Computed values

Compound  Space group  Theory  Result
Al6TiTa  P-6m2  EAM (force field)  cell volume V (8 atoms) 135.4 Å³
Ni3CuRhTa  R3m  DFT (PBEsol)  volume of the unit cell (hexagonal axes) 215.2 Å³; number of atoms in the cell 18
TiZrO4  Pc  DFT (PBEsol)  conventional cell volume 130.0 Å³; number of atoms in the cell 12
NbBiK2O6  Fm-3m  DFT (PBE)  volume of the unit cell (Z = 4) 561.2 Å³; volume per atom 14.03 Å³